First-principles data

Crystal, Space group, Functional, Result
SrPtGa, P213, MACE-MPA-0 (machine-learned potential), unit-cell volume (12 atoms) 308.5 Å³
L21 AlCo2Mn, -, CHGNet 0.3.0 (machine-learned potential), unit cell volume (Z = 4) 185.3 Å³
Cu2NiTaTi, P4/nmm, PET-OMat-S (machine-learned potential), volume of the conventional unit cell (10 atoms) 139.3 Å³; volume per atom 13.93 Å³
Ag3Ge5P6, I-43m, r²SCAN+rVV10, volume of the conventional unit cell 1097 Å³; number of atoms in the cell 56